First-principles data

Formula; Symmetry; Functional; Remark; Result
OsAsSe; P2₁/c; HSE; -; "volume of the unit cell 210.1 Å³; number of atoms in the cell 12"
Rh₂SiAs; Pmc2₁; HSE; -; volume of the unit cell (Z = 2) 115.6 Å³
C13H9NSe; P212121; MACE-MPA-0+D3(BJ) (machine-learned potential); doubtful: it relaxed to a cell whose proportions differ from the given one's by over 8%; "volume of the unit cell 1065 Å³; number of formula units Z 4; volume per atom 11.10 Å³"
InAl₃P₄; P4̄3m; r²SCAN; -; "volume of the unit cell 173.8 Å³; number of formula units Z 1"
Ta2NbMoC3; R3m; SevenNet-l3i5 (machine-learned potential); -; "volume of the unit cell (hexagonal axes) 260.8 Å³; number of formula units Z 3"
Ba₂Mg₆AgGa; R3̄m; r²SCAN; -; volume of the unit cell (hexagonal axes, 30 atoms) 873.3 Å³
Sr2LuBiO6; C2/m; r²SCAN; -; "volume of the unit cell 293.4 Å³; number of atoms in the cell 20"
Cs₃InP₂; Ibam; GGA-PBEsol; -; "volume of the unit cell 877.1 Å³; number of formula units Z 4"
Pb₄HgSTe₄; I4mm; r²SCAN; -; "volume of the unit cell 650.7 Å³; number of atoms in the cell 20"
TiRh; P4/mmm; GGA-PBE; -; "volume of the unit cell 29.96 Å³; number of atoms in the cell 2"
SrPbSe2; R-3m; LDA; -; "volume of the unit cell (hexagonal axes) 344.9 Å³; number of formula units Z 3"
Cs₃Pt₂AuGe₂; Cmcm; r²SCAN+rVV10; -; volume of the unit cell (Z = 4) 1135 Å³
Cs₂LiAlI₆; P4/mmm; WC; -; "volume of the unit cell 372.4 Å³; number of atoms in the cell 10; volume per atom 37.24 Å³"
Hg₂Zn₅Se₂Te₅; R3m; GGA-PBEsol; -; "volume of the unit cell (hexagonal axes) 1184 Å³; number of atoms in the cell 42"
NaSrAs; P6̄2m; r²SCAN+rVV10; -; "volume of the unit cell 240.3 Å³; number of atoms in the cell 9; volume per atom 26.70 Å³"
Li3AlS3; C2; r²SCAN; -; volume of the unit cell (Z = 4) 506.8 Å³
Li₂PbSiO₄; I4̄2m; r²SCAN; -; volume of the unit cell (16 atoms) 183.7 Å³
La2ThSi2; P4/mbm; r²SCAN+rVV10; -; "volume of the unit cell 270.6 Å³; number of formula units Z 2"
monoclinic ZrO2; P21/c; GGA-PBE; -; volume of the unit cell (12 atoms) 143.9 Å³
Pd2SiGeS8; P-1; rVV10; -; "volume of the unit cell 233.4 Å³; number of formula units Z 1; volume per atom 19.45 Å³"
GeSi₂C₂Sn; Cm; GGA-PBEsol; -; "volume of the unit cell 180.5 Å³; number of atoms in the cell 12"
RbTaMoO₆; Ima2; r²SCAN; -; volume of the unit cell (Z = 4) 571.3 Å³
Mg2HfZn3; P4/mmm; r²SCAN; -; "volume of the unit cell 103.7 Å³; number of atoms in the cell 6"
zinc-blende GaBi; -; GGA-PBEsol; -; "volume of the unit cell 253.9 Å³; number of atoms in the cell 8"
LaYPbBi; Cmcm; r²SCAN; -; "volume of the unit cell 529.0 Å³; number of formula units Z 4"
InAlP₂; P4̄m2; BEEF-vdW; -; "volume of the unit cell 94.14 Å³; number of formula units Z 1"
GdPd2Si; Pnma; GGA-PBEsol; -; volume of the unit cell (16 atoms) 277.6 Å³
Ca₄HfTa₃N₈; R3̄m; r²SCAN; -; "volume of the unit cell (hexagonal axes, 48 atoms) 587.0 Å³; volume per atom 12.23 Å³"
Ta₂Ru₃; Pnma; r²SCAN; -; "volume of the unit cell 307.8 Å³; number of atoms in the cell 20"
Pb₂ZrTiO₆; P4mm; GGA-PBEsol; -; "volume of the unit cell 135.4 Å³; number of atoms in the cell 10; volume per atom 13.54 Å³"
Nb₅V₂; R3̄m; GGA-PBEsol; -; volume of the unit cell (hexagonal axes, Z = 3) 340.9 Å³
rock-salt CsH; Fm-3m; r²SCAN; -; "volume of the unit cell 260.3 Å³; number of formula units Z 4; volume per atom 32.54 Å³"